DFT results

r2SCAN gives ZnRb2I3Cl [Immm, orthorhombic] a softest optical mode frequency at q = 0 (negative if unstable) of -60.21 cm-1, a mean high-frequency relative permittivity of 3.531 and a mean long-wavelength refractive index of 1.879. PET-MAD-S 1.6+D3(BJ) (machine-learned potential) predicts that Zn3Hg2Cd3S8 [P3m1, trigonal] (external pressure of 1.5 GPa) has a softest optical mode frequency at q = 0 (negative if unstable) of 12.78 cm-1. PET-OMat-S (machine-learned potential) gives Sc4SbGaN2 [P-6m2, hexagonal] a softest optical mode frequency at q = 0 (negative if unstable) of 74.16 cm-1. r2SCAN gives Ba4Ge2SeS7 [P1, triclinic] (lattice parameters set to Ba4Si2SeS7 values) a softest optical mode frequency at q = 0 (negative if unstable) of 49.02 cm-1, a mean high-frequency relative permittivity of 4.801 and a mean long-wavelength refractive index of 2.191. r2SCAN gives AlGa5N6 [Cmmm, orthorhombic] (+1% biaxial strain parallel to (001)) a softest optical mode frequency at q = 0 (negative if unstable) of 146.6 cm-1, a mean high-frequency relative permittivity of 6.886 and a mean long-wavelength refractive index of 2.624. PET-MAD-S 1.6 (machine-learned potential) gives Ge4SnTe5 [R-3m, rhombohedral] a softest optical mode frequency at q = 0 (negative if unstable) of -91.22 cm-1. r2SCAN gives Al5P2As3 [R3m, rhombohedral] a softest optical mode frequency at q = 0 (negative if unstable) of 58.25 cm-1, a lattice thermal conductivity at 300 K, averaged over x, y and z of 54.55 W/m-K, a κ_L (⊥ c, 300 K) of 63.07 W/m-K, a lattice thermal conductivity κ_L along c at 300 K of 37.51 W/m-K and a directionally averaged lattice thermal conductivity at 300 K without isotope scattering of 54.55 W/m-K. r2SCAN predicts that In5P3Sb2 [Imm2] has a softest optical mode frequency at q = 0 (negative if unstable) of 37.65 cm-1, a lattice thermal conductivity at 300 K, averaged over x, y and z of 11.91 W/m-K and a directionally averaged lattice thermal conductivity at 300 K without isotope scattering of 11.96 W/m-K. PET-OMat-S (machine-learned potential) predicts that Rh3NiTa12 [Fm-3, cubic] has a softest optical mode frequency at q = 0 (negative if unstable) of 81.51 cm-1. GFN1-xTB (tight binding) predicts that Mo3WSe8 [P-6m2, hexagonal] (+1.5% uniaxial strain parallel to [11-20]) (remark: doubtful: it relaxed to a cell whose proportions differ from the given one's by over 8%) has a softest optical mode frequency at q = 0 (negative if unstable) of 11.33 cm-1. BEEF-vdW gives CoTiGe [P63/mmc, hexagonal] a softest optical mode frequency at q = 0 (negative if unstable) of 67.88 cm-1. r2SCAN predicts that MgBeCd4Se2Te4 [C2] (+2% uniaxial strain along [010], other dimensions held) has a softest optical mode frequency at q = 0 (negative if unstable) of 36.78 cm-1, a mean high-frequency relative permittivity of 6.763 and a mean long-wavelength refractive index of 2.601. SOGGA predicts that Ba3MgO [Pm-3m] (-1% biaxial strain in the (001) plane) has a softest optical mode frequency at q = 0 (negative if unstable) of 36.75 cm-1. PET-OMAD-S (machine-learned potential) predicts that Zn7Pd [Fm-3m, cubic] has a softest optical mode frequency at q = 0 (negative if unstable) of 80.99 cm-1. PBEsol gives Co6MoTa [P4/mmm, tetragonal] a softest optical mode frequency at q = 0 (negative if unstable) of 137.1 cm-1, a phonon-induced electrical resistivity parallel to the basal plane at 300 K of 13.66 μΩ-cm, a phonon-limited resistivity along the c axis at 300 K of 15.50 μΩ-cm, a λ of 0.200 and an electron MFP at 300 K of 8.369 nm. PBEsol gives InGeSb2 [R-3m, rhombohedral] a softest optical mode frequency at q = 0 (negative if unstable) of 91.08 cm-1. PET-OMat-S (machine-learned potential) predicts that MnNb2 [I4/mmm, tetragonal] has a softest optical mode frequency at q = 0 (negative if unstable) of 180.6 cm-1. r2SCAN gives Li2SrSiTe4 [I-42m, tetragonal] (+0.8% biaxial strain parallel to (001)) a softest optical mode frequency at q = 0 (negative if unstable) of 53.00 cm-1. MACE-MPA-0 (machine-learned potential) gives ScMoN3 [Ama2] a softest optical mode frequency at q = 0 (negative if unstable) of 88.43 cm-1. PBEsol gives BiInRb2I6 [R3, rhombohedral] (external pressure of 1 GPa) a softest optical mode frequency at q = 0 (negative if unstable) of 18.37 cm-1. r2SCAN predicts that Zn5S3Se2 [R3m] has a softest optical mode frequency at q = 0 (negative if unstable) of 43.37 cm-1, a lattice thermal conductivity at 300 K, averaged over x, y and z of 13.75 W/m-K, a κ_L (⊥ c, 300 K) of 14.95 W/m-K and a directionally averaged lattice thermal conductivity at 300 K without isotope scattering of 14.37 W/m-K. PBEsol gives InLa2Te [P4/mmm, tetragonal] a softest optical mode frequency at q = 0 (negative if unstable) of 49.18 cm-1. vdW-DF3-opt2 gives NbCsNa2O4 [I-42m, tetragonal] (-3% biaxial strain parallel to (001)) a softest optical mode frequency at q = 0 (negative if unstable) of 89.84 cm-1. PET-MAD-S 1.6 (machine-learned potential) gives silicon diselenide (SiSe2) [Ibam, orthorhombic] a softest optical mode frequency at q = 0 (negative if unstable) of -34.22 cm-1.